Simulation summary

Compound & Symmetry & System & Functional & Remark & Result \\
\hline
V9Mn12InGa2 & I4/mmm & - & r²SCAN & - & highest magnetic moment on any atom 3.05 Bohr magnetons; net magnetization 0.42 T; absolute value of the spin polarization at E$_{F}$ 85 % \\
amorphous Na$_{0.34}$Si$_{0.34}$Al$_{0.32}$O$_{x}$ & - & - & r2SCAN+rVV10 & a learned potential made the glass; this method failed its lab check; its conductivities tend to be low & Allen–Feldman thermal conductivity κ$_{AF}$ at 300 K 0.867 W m-1 K-1; heat diffusivity at 300 K 0.426 mm²/s \\
NaLi$_{3}$Np$_{2}$Se$_{6}$ & C2/m, #12 & - & HSE & - & theoretical minimum direct energy gap 1.60 eV \\
tetragonal strontium titanate & I4/mcm, #140 & cerium substituting for strontium & r2SCAN with HSE06 band edges & further charges may be stable; By its imaginary polar vibration the perfect crystal would distort at 0 K, and these numbers are for the undistorted form & zero-phonon transition energy for hole capture by the q = +1 defect 1.98 eV; Franck-Condon shift d$_{FC}$ for capture of a hole by a center of charge +1 0.75 eV; average phonon energy for hole capture in charge state +1 60 meV; Huang–Rhys factor S (lower bound, hole capture, q = +1) 12.5; ΔE$_{b}$ (classical, nonradiative hole capture, q = +1) 0.51 eV; free-to-bound emission peak (radiative hole capture, initial q = +1) 1.23 eV \\
Sc$_{2}$GaS & Cmcm, #63 & - & r²SCAN & - & bulk modulus B$_{0}$ 94 GPa \\
C$_{6}$H$_{14}$CuN$_{2}$O$_{6}$ & P2$_{1}$, #4 & - & HSE & - & largest sphere-integrated Cu moment magnitude 0.72 Bohr magnetons \\
Ba$_{2}$Rh$_{2}$Zn$_{3}$ & C2/m, #12 & - & r²SCAN & - & average volume per atom 23 Å³/atom \\
Mo$_{4}$SiC$_{2}$P & P$\bar{6}$m2, #187 & - & r²SCAN & - & DOS near E$_{F}$ (about ±0.2 eV) 0.606 states/eV per atom \\
Mg$_{4}$Rh$_{3}$Pt & I4/mmm, #139 & - & r²SCAN & - & nearest-neighbour Mg–Rh distance 2.67 angstrom; nearest-neighbour Mg–Pt distance 2.69 angstrom \\
Li$_{3}$La$_{8}$CuNb$_{4}$O$_{24}$ & P$\bar{1}$, #2 & - & r²SCAN & - & clamped-ion permittivity ε$_{∞}$ computed with the r2SCAN functional 5.11 \\
Rb3CmP2S8 & P21 & - & r2SCAN+rVV10 & - & enthalpy of formation -1.2 eV atom⁻¹ \\
AuGa$_{5}$ & P$\bar{6}$2m, #189 & - & MS-B86bl & - & DOS near E$_{F}$ (about ±0.2 eV) 0.346 states/eV per atom \\
Cd$_{2}$Sn$_{2}$SbP$_{3}$ & C2, #5 & 300 K & r2SCAN+rVV10 & - & upper cut-off frequency enclosing 50% of the integrated spectral thermal conductivity κ(ω) for 100 nm grains 47 1/cm; upper cut-off frequency enclosing 90% of the integrated spectral thermal conductivity κ(ω) for 100 nm grains 109 1/cm \\
PtAgAu$_{2}$ & P4/mmm, #123 & - & r²SCAN & - & intensity reflection coefficient at 450 nm 51 %; intensity reflection coefficient at 550 nm 55 %; intensity reflection coefficient at 633 nm 61 %; intensity reflection coefficient at 650 nm 62 % \\
AgMg$_{2}$AlSe$_{4}$ & I$\bar{4}$2m, #121 & magnesium-on-silver antisite & r2SCAN+rVV10 with HSE06 band edges & - & ε(+/0) − E$_{v}$ 2.86 eV; E$_{c}$ − ε(+/0) 0.05 eV \\
AgI$_{4}$ & P1, #1 & - & HSE & - & theoretical E$_{g}$ 1.7 eV \\
2H-tungsten disulfide & - & nickel interstitial, at the defect's most favorable μ limit & r2SCAN+rVV10 with HSE06 band edges & further charges may be stable & formation energy at the VBM for charge state +2 1.03 eV; formation energy at the VBM for charge state +1 0.51 eV; formation energy at the VBM for charge state 0 0.61 eV \\
La3Pt8Sn & R3m & - & r²SCAN & - & mean Bader basin volume V$_{Bader}$ of La 19.5 Å3; mean Bader basin volume V$_{Bader}$ of Pt 19.9 Å3; mean Bader basin volume V$_{Bader}$ of Sn 20.7 Å3 \\
RuAuZn$_{2}$ & P4/mmm, #123 & - & r²SCAN & - & enthalpy of formation -0.2 eV atom⁻¹ \\
SrAlSiN$_{3}$ & P2$_{1}$, #4 & - & r²SCAN & - & bulk modulus B$_{0}$ 172 GPa \\
LaY$_{4}$Se$_{5}$ & C2/m, #12 & - & r²SCAN & - & imaginary part of the interband dielectric function at 3 eV 1.4; imaginary part of the interband dielectric function at 5 eV 6.3 \\
La$_{3}$Pd$_{3}$Al & Cmcm, #63 & - & r²SCAN & - & average volume per atom 24 Å³/atom \\
AsOF & Cc, #9 & (010) face, outermost layer AsF, subsurface O & r2SCAN+rVV10 & - & outward displacement of the outermost As atoms relative to the slab centre 0.02 angstrom; outward displacement of the outermost F atoms relative to the slab centre 0.05 angstrom \\
amorphous Si48Y27Mg25 oxide & - & - & r²SCAN & a learned potential made the glass & formation energy -3.174 eV atom⁻¹ \\
CuAl2-type CuIn$_{2}$ & I4/mcm, #140 & - & GGA-PBEsol & - & lowest Γ-point phonon frequency excluding acoustic modes (imaginary reported as negative) 72.64 1/cm \\
HfTa$_{2}$N & P4/nmm, #129 & - & MS1 & - & DOS near E$_{F}$ (about ±0.2 eV) 0.620 states/eV per atom \\
Sn$_{6}$STe$_{5}$ & P$\bar{3}$m1, #164 & -4.5% isotropic strain within the (10$\bar{1}$0) plane & HSE & - & average volume per atom 29 Å³/atom \\
BaSrZn$_{2}$F$_{8}$ & I$\bar{4}$, #82 & - & r²SCAN & - & ε(0) 11 \\
Cu2HgZn2Si2Te8 & P-4 & - & HSE & - & net magnetization 0.0 Bohr magnetons per atom \\
Cr$_{2}$MoCo & Fm$\bar{3}$m, #225 & - & r²SCAN & doubtful & net magnetization 0.8 Bohr magnetons per atom \\
C$_{12}$H$_{8}$Br$_{2}$MnN$_{4}$ & Pnnm, #58 & - & r2SCAN+rVV10 & - & m$_{h}$* (∥ c) 1.2 m_e; m*$_{h}$,a 9.4 m_e \\
TiTa$_{2}$Nb$_{2}$ & C2/m, #12 & - & PBEsol with the coupling to phonons, with spin-orbit coupling & - & electronic specific heat coefficient γ including spin-orbit coupling 48.56 mJ/(mol K²) \\